[DFT-r2SCAN] Co4Ni5Pt (space group Amm2): conventional cell volume = 223.0 Å³, number of formula units Z = 2, volume per atom = 11.15 Å³
[DFT-r2SCAN] LiSn (space group R-3m): unit cell volume (hexagonal axes, Z = 6) = 243.8 Å³
[DFT-r2SCAN] trigonal potassium iridium telluride (KIrTe2) (space group P-3m1, trigonal): cell volume V (4 atoms) = 113.0 Å³
[DFT-PBEsol] trigonal cesium thallium tantalum chloride (CsTlTaCl6) (space group P3m1, trigonal): cell volume = 253.7 Å³, number of atoms in the cell = 9, volume per atom = 28.19 Å³
[r²SCAN+SOC] ScCuZn2 (space group Fm-3m): unit cell volume (Z = 4) = 238.1 Å³
[DFT-r2SCAN] cubic Fe-Ir-Mn-Ga compound FeIrMnGa (space group F-43m, cubic): cell volume V = 216.5 Å³, number of formula units Z = 4
[r²SCAN+rVV10] Pb4Sb2Te2S5 (space group R-3m): cell volume (hexagonal axes) = 1078 Å³, number of atoms in the cell = 39
[DFT-PBEsol] CuCr2O4 (space group Fd-3m): conventional cell volume = 560.0 Å³, number of formula units Z = 8
[DFT-r2SCAN] orthorhombic strontium gold germanide (SrAu2Ge2) (space group Fmmm, orthorhombic): volume of the conventional unit cell = 428.8 Å³, number of atoms in the cell = 20
[HSE06+D3] tetragonal antimony oxychloride (space group P4/nmm, tetragonal): unit cell volume (Z = 2) = 107.7 Å³, volume per atom = 17.96 Å³
[DFT-r2SCAN] hexagonal indium titanium nitride (InTi4N3) (space group P63/mmc, hexagonal): unit cell volume (16 atoms) = 189.0 Å³, volume per atom = 11.81 Å³
[DFT-HSE06] trigonal In2NP (space group P3m1, trigonal): cell volume V = 161.6 Å³, number of formula units Z = 2